* MgZr2Zn6 [P6/mmm]: DFT (r2SCAN) real part of the dielectric function at 633 nm -1.8, optical dielectric constant (imaginary part, 633 nm) 20
* ScNiSi2 [Cmcm]: DFT (r2SCAN) shortest Ni–Si bond length 2.19 Å, shortest Sc–Si bond length 2.85 Å
* spinel Co2MgO4: r²SCAN+U+rVV10 calculated energy gap 2.83 eV
* HgMgLi2F6 [R3, rhombohedral], uniaxial ε_[0001] = +3%, ε_⊥ = 0: DFT (PBEsol) lowest zone-center optical phonon frequency (negative if imaginary) 96.00 cm⁻¹, average ε_∞ 2.523, orientationally averaged refractive index in the long-wavelength limit 1.588, n_e − n_o -0.007
* h-BN [P63/mmc, hexagonal], nitrogen–hydrogen complex (N_B–H_i): hybrid DFT (HSE06) (remark: the host may rearrange around N_B–H_i(-1)) E_b (energy released on pairing) for N_B (q = 0) + H_i (q = -1) → (N_B–H_i) (q = -1) 1.14 eV
* Al2NiY [Cmcm, orthorhombic]: r²SCAN+rVV10 cell volume per atom 17.6 Å^3/atom
* InGa3N3As [Cm], (010) surface, 7.0 Å film: hybrid DFT (HSE06) calculated direct band gap 1.492 eV
* Bi2SrO6 [P63/mcm, hexagonal], p-type carriers: r²SCAN + SOC thermopower at 900 K for a doping level of 1e+18 cm⁻³ 814 uV/K, thermopower at 900 K for a doping level of 1e+19 cm⁻³ 616 uV/K, thermopower at 900 K for a doping level of 1e+20 cm⁻³ 418 uV/K, thermopower at 900 K for a doping level of 1e+21 cm⁻³ 226 uV/K
* SnAl3Pd4La2 [P-4m2, tetragonal]: DFT (r2SCAN) imaginary part of the interband dielectric function at 0.5 eV 84, imaginary part of the interband dielectric function at 0.75 eV 57, imaginary part of the interband dielectric function at 1 eV 36, imaginary part of the interband dielectric function at 1.25 eV 26, imaginary part of the interband dielectric function at 1.5 eV 19, imaginary part of the interband dielectric function at 2 eV 12
* L12 MgAg3: hybrid DFT (HSE06) (remark: doubtful) Fermi velocity averaged over the Fermi surface 12.29 10⁵ m/s
* Ca2AsI(0001) [R-3m, rhombohedral]: DFT (r2SCAN) (remark: may be polar) specific surface energy 0.83 J/m2
* RbSbClF3 [P-1, triclinic]: DFT (r2SCAN) CBM effective mass 1.20 m_e
* RhAl3S6 [R-3, rhombohedral]: hybrid DFT (HSE06) calculated E_g^dir 2.19 eV, calculated E_g (with SOC) 1.95 eV
* Ga12IrSc4 [Im-3m, cubic]: DFT (r2SCAN) λ at the reflectance dip 420 nm, R at the reflectance dip 49 %
* C7H7ClN2O3 [C2/c, monoclinic]: r²SCAN+rVV10 C 2p PDOS per atom integrated over occupied states 2.6, DOS-weighted average of E − E_VBM over occupied C 2p states -4.91 eV, H 1s PDOS per atom integrated over occupied states 0.5, DOS-weighted average of E − E_VBM over occupied H 1s states -5.65 eV, O 2p PDOS per atom integrated over occupied states 4.8, DOS-weighted average of E − E_VBM over occupied O 2p states -3.43 eV
* Pt6Pd2Ni [C2/m, monoclinic]: DFT (r2SCAN) density of electronic states at ε_F 1.16 per eV per atom
* CaK3Rb3Br8 [R-3m, rhombohedral]: r²SCAN+rVV10 shifted to the HSE06 gap refractive index extrapolated to infinite wavelength 1.60, optical permittivity ε_opt 2.55, refractive index at 589 nm 1.62, static electronic birefringence 0.003, birefringence Δn at 589 nm 0.003, V_d 38
* ULiI4Cl2 [C2, monoclinic]: r²SCAN+rVV10 shifted to the HSE06 gap calculated onset–gap separation (E_onset − E_gap) 0.02 eV, direct absorption onset at α = 10 μm⁻¹ 2.27 eV, α at 589 nm (direct transitions only) 3.0 per μm, maximum theoretical PV efficiency for a 0.5-micrometer-thick absorber (direct absorption only) 26.9 %
* Ag2CdBr2Cl2 [Pmn21]: r²SCAN+rVV10 shifted to the HSE06 gap refractive index extrapolated to infinite wavelength 1.93, optical permittivity ε_opt 3.71, refractive index at 589 nm 1.98, static electronic birefringence 0.075, birefringence Δn at 589 nm 0.091, V_d 19
* IrNiP [F-43m, cubic]: DFT (r2SCAN) real part of the dielectric function at 633 nm -6.6, optical dielectric constant (imaginary part, 633 nm) 16
* SnNiF6 [R-3, rhombohedral], external pressure of 10 GPa: DFT (PBEsol) lowest zone-center optical phonon frequency (negative if imaginary) 145.7 cm⁻¹
* AuY3O6 [P-1, triclinic], electrons in the conduction band: HSE06 + SOC thermopower at 600 K for a doping level of 1e+18 cm⁻³ -712 uV/K, thermopower at 600 K for a doping level of 1e+19 cm⁻³ -514 uV/K, thermopower at 600 K for a doping level of 1e+20 cm⁻³ -315 uV/K, thermopower at 600 K for a doping level of 1e+21 cm⁻³ -122 uV/K
* Fe2LaCaO6 [P21/m, monoclinic]: r²SCAN+U unscreened plasma frequency 0.85 eV, RMS Fermi velocity 2.54 ×10⁵ m/s, λ × ρ_0 184 ×10⁻¹⁶ Ω m², lowest plasma frequency ω_p 0.29 eV, largest intraband plasma frequency 1.19 eV, ρλ product along the best axis 102 ×10⁻¹⁶ Ω m²
* SnHgS2 [R-3m, rhombohedral]: DFT (PBEsol) cell volume per atom 21.8 Å^3/atom